First-principles data

compound & symmetry & method & unit-cell volume (Z = 2) [Å³] \\
\hline
Hg$_2$Pd$_5$Mg & I4/mmm & PET-MAD-S 1.6 (machine-learned potential) & 263.4 \\